First-principles data

At the HSE06+SOC level, LiNbO3-type PbZnO3 (space group R3c) shows a Seebeck tensor component Saa at 900 K without doping of -564 uV/K and an undoped thermopower at 900 K with ∇T along c of -576 uV/K.
At the r2SCAN level, GdSb5O12 (space group R-3m, no. 166) shows a Nv at 300 K of 3.7e+20 cm^-3, a spacing between the uppermost valence band and the next one of like spin of 0.05 eV and a ΔE to VB top of opposite spin of 0.01 eV.
According to PBEsol, CrNi4 (space group I4/m) has a softest optical mode frequency at q = 0 (negative if unstable) of 213.3 cm⁻¹.
At the Boltzmann equation in r²SCAN level, AlSiCN (space group Pmn21) shows an off-diagonal share of the lattice thermal conductivity at 300 K from r2SCAN Boltzmann transport of 0.04 %, a lattice thermal conductivity anisotropy ratio κ_max/κ_min at 300 K (BTE, r2SCAN) of 1.23, a worst-direction phonon thermal conductivity kph at 300 K (Boltzmann transport, r2SCAN) of 240.17 W m-1 K-1, an average phonon linewidth-to-frequency ratio at 300 K from the Boltzmann transport equation with r2SCAN of 0.17 % and a r2SCAN direction-averaged lattice thermal conductivity κL at 300 K of 259.1 W m-1 K-1.
According to HSE06, CaSeO4·2H2O (space group C2/c, no. 15) has a calculated bandgap of 6.4 eV.
According to r²SCAN+rVV10, C7H10OS4Si (space group P-1, no. 2) has a distance to the convex hull of 269 meV per atom, an E_coh of 4.35 eV atom⁻¹ and a mass per unit volume of 1.62 g/cc.
According to r2SCAN, the ordered Ga0.25Al0.75Sb(110) surface (space group I-42m, no. 121) has a surface energy of 0.6 J m⁻².
At the r2SCAN level, Nb2MoCu (space group P4/mmm, no. 123) shows an absolute value of eQV_zz/h at the molybdenum nucleus of 0.832 MHz, a Mo NQR frequency ν_NQR (highest line) of 0.250 MHz, a principal component of the electric field gradient at the copper site of -0.46 ×10²¹ V/m², an asymmetry parameter of the electric field gradient at Cu of 0.00, an absolute value of eQV_zz/h at the copper nucleus of 2.43 MHz and a Cu NQR frequency ν_NQR (highest line) of 1.22 MHz.
At the r2SCAN level, La3Pd4Ga7 (space group C2/m, no. 12) shows an energy width ΔE of the hyperbolic window of 0.00 eV and an average interband dielectric loss factor ε″ over the 800–2500 nm band of 50.
At the r2SCAN level, ordered YGa1.5Al1.5 (space group R-3m, no. 166) shows an Y 4d partial density of states at the Fermi level per eV per Y atom of 0.39, a Ga 4s partial density of states at the Fermi level per eV per Ga atom of 0.089, a Ga 4p partial density of states at the Fermi level per eV per Ga atom of 0.20 and an Al 3p partial density of states at the Fermi level per eV per Al atom of 0.19.
At the r2SCAN level, InTi4N3 (space group P63/mmc, no. 194) shows a first-neighbor distance r(Ti–N) of 2.07 Å and a first-neighbor distance r(In–Ti) of 2.97 Å.
At the r2SCAN level, Ba4Pd2O (space group I4/mmm, no. 139) shows a N(EF) of 0.64 per eV per atom.
According to r²SCAN+rVV10, LiAlHO (space group P2/m, no. 10) has a mass per unit volume of 2.31 g/cc, an energy relative to competing phases of 83 meV per atom, an E_coh of 4.21 eV atom⁻¹ and a total DOS at the Fermi energy of 0.08 per eV per atom.
According to r²SCAN+rVV10, a film of trigonal ZrSe2 (0001) on trigonal Ba5Nb4O15 (0001) has an ideal work of separation of 0.314 J m⁻², a minimum interfacial distance of 3.36 Å and an interface dipole of 0.417 eV.
At the r2SCAN level, MgFe2Rh4Al (space group P4/mmm) shows a principal component of the electric field gradient at the aluminum site of 0.01 ×10²¹ V/m².
At the HSE06 level, Ba6Bi3As (space group P21/c, no. 14) shows a calculated minimum vertical gap between the valence and conduction bands of 0.96 eV, a calculated energy gap including spin-orbit interaction of 0.64 eV and a calculated smallest direct gap including spin–orbit coupling (SOC) of 0.65 eV.
At the r2SCAN level, ilmenite lithium niobate shows a Raman shift of the strongest line of 730 cm⁻¹, a percentage contribution of the strongest mode to the total integrated Raman intensity of 47, a scattering efficiency of the strongest Raman line of 580 ×10⁻⁹ per cm per sr, a Raman efficiency (total) of 1200 ×10⁻⁹ per cm per sr and a mean ε∞ of 4.15. In the lab, LiNbO3 (R3c) shows an electronic permittivity of 4.5 (single crystal, at 1060 nm, square of refractive index at 1.06 um).
According to PBEsol, Ba3ScO (space group Pm-3m, no. 221) has a softest optical mode frequency at q = 0 (negative if unstable) of 58.29 cm⁻¹.
According to r²SCAN with the coupling to phonons, palladium triphosphide (space group Im-3, no. 204) has a Sommerfeld constant from r2SCAN with any spin-orbit coupling correction included of 8.43 mJ/(mol K²).
According to r2SCAN, Ca3Ga2P4 (space group Pnnm, no. 58) has a number of electrons in occupied 4s states per Ga atom of 1.0, a VBM-referenced center of mass of the occupied Ga 4s partial DOS of -7.47 eV, a number of electrons in occupied 4p states per Ga atom of 1.9, a number of electrons in occupied 3p states per P atom of 4.4 and a VBM-referenced center of mass of the occupied P 3p partial DOS of -2.25 eV.
According to r2SCAN, LuIrGe (space group Pnma, no. 62) has a first-neighbor distance r(Ir–Ge) of 2.52 Å and a first-neighbor distance r(Lu–Ge) of 2.90 Å.
At the HSE06 level, Na2ScInSe4 (space group P2/m, no. 10) shows a calculated bandgap of 1.5 eV.
According to r²SCAN+rVV10, glassy B0.59P0.23Al0.18O1.73 (remark: a learned potential made the glass) has a harmonic heat capacity at 500 K of 1.09 J/(g K) and a harmonic heat capacity at 600 K of 1.18 J/(g K).
According to r²SCAN+rVV10 with HSE06 band edges, cubic CuCl (110) on an orthorhombic Y3TaO7 (100) substrate, lattice match 2 has a hole barrier from CuCl into Y3TaO7 of 1.63 eV and an electron barrier from Y3TaO7 into CuCl of -1.07 eV.